{"formula": "In4Al5As9", "sg": "I-4m2", "case": "start: r²SCAN, carriers: holes", "xc": "G0W0 from r²SCAN", "assured hole density-of-states effective mass (G0W0) [m0]": 0.50}